{"formula": "K2PbZn2S4", "sg": "C2/m", "xc": "r2SCAN+rVV10", "average volume per atom [Å³/atom]": 24.5}
{"formula": "ordered Cd0.5Zn0.5Se", "sg": "Pmn2_1", "case": "hydrogen interstitial (H(i))", "xc": "hybrid DFT (HSE06)", "trap level E_t − E_v (+/−) [eV]": 1.49, "trap depth E_c − E_t (+/−) [eV]": 0.36}
{"formula": "P63/mmc Al5C3N(0001) on Fm-3m CeO2(111)", "xc": "r2SCAN+rVV10", "work of separation [J/m2]": 1.05, "closest atomic contact across the interface [Å]": 1.90, "dipole potential step across the interface [eV]": -0.15}
{"formula": "ZrNiRhCu", "sg": "Pmmm", "xc": "DFT (r2SCAN)", "main component V_zz of the EFG tensor at Zr [×10²¹ V/m²]": -0.38, "asymmetry parameter of the electric field gradient at Zr": 0.16, "abs(C_Q) for Zr [MHz]": 1.61, "highest zero-field quadrupole resonance frequency of the Zr nuclei [MHz]": 0.481, "main component V_zz of the EFG tensor at Ni [×10²¹ V/m²]": -3.62, "asymmetry parameter of the electric field gradient at Ni": 0.92}
{"formula": "WSiO5", "sg": "C2/c", "xc": "DFT (r2SCAN)", "E_f [eV per atom]": -2.55}
{"formula": "LaScGa6", "sg": "P4/mmm", "xc": "DFT (r2SCAN)", "Im ε_inter at ħω = 3 eV": 12, "Im ε_inter at ħω = 5 eV": 8.2}
{"formula": "LaAuGa2", "sg": "R-3m", "xc": "DFT-PBEsol", "intrinsic resistivity at 300 K [μΩ cm]": 30.8}
{"formula": "AlO(NO3)", "sg": "P6_1", "xc": "DFT (r2SCAN)", "E_f [eV per atom]": -1.43}